DFT results

[r²SCAN] GaTa2Hf (space group Cmcm, no. 63): ⟨V_Bader⟩(Hf) = 16.6 Å³, ⟨V_Bader⟩(Ta) = 17.8 Å³, ⟨V_Bader⟩(Ga) = 21.9 Å³
[r²SCAN] Rh6LaGeSb3 (space group P-6m2, no. 187): ⟨V_Bader⟩(La) = 20.7 Å³, ⟨V_Bader⟩(Rh) = 17.5 Å³, ⟨V_Bader⟩(Ge) = 12.6 Å³, ⟨V_Bader⟩(Sb) = 18.9 Å³
[r2SCAN+rVV10] TcNa2Br6 (space group P2_1/c, no. 14): ⟨V_Bader⟩(Na) = 9.9 Å³, ⟨V_Bader⟩(Tc) = 13.8 Å³, ⟨V_Bader⟩(Br) = 35.0 Å³
[r2SCAN+U+rVV10] MnKBrCl2 (space group P4/mmm, no. 123): ⟨V_Bader⟩(K) = 23.3 Å³, ⟨V_Bader⟩(Mn) = 11.2 Å³, ⟨V_Bader⟩(Br) = 36.6 Å³, ⟨V_Bader⟩(Cl) = 31.2 Å³
[r²SCAN] Cu2NaPSe4 (space group I-42m, no. 121): ⟨V_Bader⟩(Na) = 10.1 Å³, ⟨V_Bader⟩(Cu) = 16.0 Å³, ⟨V_Bader⟩(P) = 15.5 Å³, ⟨V_Bader⟩(Se) = 30.3 Å³
[r2SCAN+rVV10] HgHI (space group C2, no. 5): ⟨V_Bader⟩(Hg) = 30.2 Å³, ⟨V_Bader⟩(H) = 9.8 Å³, ⟨V_Bader⟩(I) = 45.0 Å³
[r2SCAN+U] MgCr3Am4O12 (space group P-1): ⟨V_Bader⟩(Mg) = 4.2 Å³, ⟨V_Bader⟩(Cr) = 7.3 Å³, ⟨V_Bader⟩(Am) = 16.4 Å³, ⟨V_Bader⟩(O) = 11.4 Å³
[r2SCAN+rVV10] hafnium triiodide (space group P6_3/mcm, no. 193): ⟨V_Bader⟩(Hf) = 15.0 Å³, ⟨V_Bader⟩(I) = 44.4 Å³
[r2SCAN+rVV10] C4N4S4Cl2PF6 (space group C2/c, no. 15): ⟨V_Bader⟩(C) = 7.4 Å³, ⟨V_Bader⟩(P) = 2.1 Å³, ⟨V_Bader⟩(N) = 15.4 Å³, ⟨V_Bader⟩(S) = 22.8 Å³, ⟨V_Bader⟩(Cl) = 28.4 Å³, ⟨V_Bader⟩(F) = 14.2 Å³